When monoclinic C₂H₆O₆S₂Zn (space group Cc) is calculated with r²SCAN+rVV10 shifted to the HSE06 gap, the n(589 nm) at 3° from the a axis is 1.69, the refractive index for 589 nm light polarised parallel to the b-axis is 1.71 and the refractive index approximately perpendicular to (001) at a wavelength of 589 nm is 1.73.
We ran r²SCAN+U shifted to the HSE06 gap on tetragonal Ba₂ScMoO₆ (space group I4/mmm) and found that its refractive index at 589 nm (E ⊥ c) is 2.36 and its refractive index n in the crystallographic c direction at λ = 589 nm is 2.41.
We ran r²SCAN shifted to the HSE06 gap on tetragonal CeNpS₄ (space group P4/mmm) and found that its refractive index at 589 nm (E ⊥ c) is 4.34 and its refractive index n in the crystallographic c direction at λ = 589 nm is 4.58.
We ran r²SCAN shifted to the HSE06 gap on monoclinic K₂(PF₆)Br (space group C2/m) and found that its refractive index approximately perpendicular to (001) at a wavelength of 589 nm is 1.46, its n(589 nm) at 9° from the a axis is 1.48 and its refractive index for 589 nm light polarised parallel to the b-axis is 1.48.
When monoclinic SrPd₂P₃ (space group P2₁/c) is calculated with r²SCAN shifted to the HSE06 gap, the refractive index (589 nm, 32° from c) is 3.13, the n(589 nm) at 47° from the a axis is 3.80 and the refractive index for 589 nm light polarised parallel to the b-axis is 4.13.
We ran r²SCAN shifted to the HSE06 gap on trigonal AgTa(AsO₄)₂ (space group P3̄m1) and found that its refractive index at 589 nm (E ⊥ c) is 1.88 and its refractive index n in the crystallographic c direction at λ = 589 nm is 1.95.
We ran r²SCAN+rVV10 shifted to the HSE06 gap on monoclinic Tl₃YU₂Te₆ (space group C2/m) and found that its principal refractive index at 589 nm (37° from b) is 2.69, its n(589 nm) at 38° from the a axis is 2.92 and its refractive index approximately perpendicular to (001) at a wavelength of 589 nm is 3.27.
We ran r²SCAN shifted to the HSE06 gap on monoclinic CsYbP₂O₇ (space group P2₁/c) and found that its n(589 nm) at 26° from the a axis is 1.53, its refractive index for 589 nm light polarised parallel to the b-axis is 1.54 and its refractive index (589 nm, 40° from c) is 1.54.
When tetragonal CuPS₃ (space group P4₂/mnm) is calculated with r²SCAN shifted to the HSE06 gap, the refractive index at 589 nm (E ⊥ c) is 2.63 and the refractive index n in the crystallographic c direction at λ = 589 nm is 2.99.
We ran r²SCAN+U shifted to the HSE06 gap on FeAsO4 (space group Imma) and found that its a-axis refractive index at 589 nm is 1.86, its refractive index for 589 nm light polarised parallel to the b-axis is 1.99 and its refractive index n in the crystallographic c direction at λ = 589 nm is 1.97.
When triclinic P₂TeO₇ (space group P1̄) is calculated with r²SCAN shifted to the HSE06 gap, the refractive index (589 nm, 30° from c) is 1.71, the n(589 nm) at 13° from the a axis is 1.81 and the principal refractive index at 589 nm (41° from b) is 1.85.
When GdAsTe (space group Pnma) is calculated with r²SCAN+rVV10 shifted to the HSE06 gap, the a-axis refractive index at 589 nm is 4.60, the refractive index for 589 nm light polarised parallel to the b-axis is 4.54 and the refractive index n in the crystallographic c direction at λ = 589 nm is 3.74.
We ran r²SCAN+rVV10 shifted to the HSE06 gap on hexagonal NaBaSb (space group P6̄2m) and found that its refractive index at 589 nm (E ⊥ c) is 3.80 and its refractive index n in the crystallographic c direction at λ = 589 nm is 3.37.
When orthorhombic MgCd₂MnTe₄ (space group Pmm2) is calculated with r²SCAN+rVV10 shifted to the HSE06 gap, the a-axis refractive index at 589 nm is 2.80, the refractive index for 589 nm light polarised parallel to the b-axis is 2.79 and the refractive index n in the crystallographic c direction at λ = 589 nm is 2.80.
When Fe7O8 (space group P-1) is calculated with r²SCAN+U shifted to the HSE06 gap, the principal refractive index at 589 nm (54° from b) is 2.02, the principal refractive index at 589 nm (43° from b) is 2.36 and the n(589 nm) at 24° from the a axis is 2.41.
We ran r²SCAN+rVV10 shifted to the HSE06 gap on triclinic C₁₃H₁₉ClGeN₂ (space group P1̄) and found that its refractive index (589 nm, 45° from c) is 1.73, its n(589 nm) at 49° from the a axis is 2.02 and its principal refractive index at 589 nm (30° from b) is 2.36.